SrRuSi (P4/nmm) was studied in r2SCAN, where its magnetic moment equals 0.00 μB per formula unit.